DFT results

| crystal | space group | theory | remark | DMFT-calculated specific electrical resistance at 600 K [μΩ cm] | S (DMFT, 600 K) [μV/K] |
|---|---|---|---|---|---|
| ScHf$_3$Co$_8$ | R3m, #160 | r2SCAN+DMFT at 600 K with a fixed double counting, paramagnetic, with an assumed rate for phonons | with mostly assumed scattering | 63 | -18.8 |